Simulation summary

Compound; Symmetry; Functional; V/N [Å^3/atom]
Br6CaOs; C2/m; r²SCAN+rVV10; 34.4